DFT results

| Crystal | Symmetry | Theory | Result |
|---|---|---|---|
| NaAg2SbS4 | I-42m | r2SCAN+rVV10 | minimum antimony–sulfur bond distance d_min 2.36 Å; minimum silver–sulfur bond distance d_min 2.53 Å; minimum sodium–sulfur bond distance d_min 2.80 Å |
| cubic titanium platinum silicide TiPtSi | F-43m, no. 216 | r2SCAN | elastic stiffness constant C11 251 GPa; elastic stiffness constant C12 145 GPa; elastic stiffness constant C44 100 GPa |